Formula	Space group	Theory	Width of the energy range where the principal components of Re ε differ in sign [eV]	Interband ε_2 averaged over 800–2500 nm
rhombohedral Zn12Ni5Sr2	No. 166	DFT-r2SCAN	0.00	47
MgAg2Zn3	C2/m	DFT-r2SCAN	0.00	37